First-principles data

Formula	Symmetry	Theory	Bulk elastic modulus [GPa]	lab value
rhombohedral MgZrB2O6	No. 148	DFT (r2SCAN)	149	-
InAl2N3	Cc	DFT (r2SCAN)	184	-
trigonal Ti9O2N4	No. 165	DFT (r2SCAN)	231	-
monoclinic AlGa2Zn8	No. 12	DFT (r2SCAN)	72	-
tetragonal SnAl2ZnP4	No. 121	DFT (r2SCAN)	82	-
Sc2Y2GaN5	R-3m	PET-OMat-S (machine-learned potential)	172	-
monoclinic IrLa2O6	No. 14	DFT (r2SCAN)	81	-
MgCo5Zn7	Imm2	DFT (r2SCAN)	117	-
monoclinic TiC2O6	No. 14	DFT (r2SCAN)	37	-
trigonal ScSiTe	No. 164	r2SCAN+rVV10	39	-
MnCuAl2	I4/mmm	DFT (r2SCAN)	109	-
hexagonal RuTi6Si2	No. 189	DFT (r2SCAN)	145	-
monoclinic Al2GaBiS6	No. 15	r2SCAN+rVV10	20	-
rhombohedral Al	No. 166	DFT (PBEsol)	81	Al (Fm-3m): bulk modulus = 75.5 GPa (293 K)
CaLa3Al8	P3m1	PET-MAD-S 1.6 (machine-learned potential)	55	-
monoclinic Zn4Ag2Sr3	No. 12	DFT (r2SCAN)	40	-